DFT results

crystal & space group & functional & relative spread of the superconducting gap over the Fermi surface (r2SCAN, with any SOC correction) [%] & clean-limit London penetration depth (r2SCAN, with any spin-orbit correction) [nm] & ξ_0 (clean limit, r2SCAN + any SOC correction) [nm] & λ⟨ω²⟩ (r2SCAN, with any SOC correction) [meV²] & ω_log [meV] \\
\hline
Sc3GaN2 & P63/mmc & DFT (r2SCAN) & 201 & 72 & 54 & 365 & 6.65 \\